DFT results

Compound & Space group & Method & Result \\
\hline
SnAl2Br8 & C2/m, #12 & r2SCAN+rVV10 & nearest neighbours (Al–Br) 2.27 Å; nearest neighbours (Sn–Br) 2.98 Å \\
Sr2NO6H3 & P-62m, #189 & DFT-r2SCAN & nearest neighbours (H–O) 0.96 Å; nearest neighbours (N–O) 1.25 Å; nearest neighbours (Sr–O) 2.62 Å \\
MgGdKSe3 & Cmcm, #63 & r2SCAN+rVV10 & nearest neighbours (Mg–Se) 2.51 Å; nearest neighbours (Gd–Se) 2.90 Å; nearest neighbours (K–Se) 3.33 Å \\
Ga5PdRu4 & P4/mmm, #123 & DFT-r2SCAN & nearest neighbours (Ru–Ga) 2.54 Å; nearest neighbours (Pd–Ga) 2.68 Å \\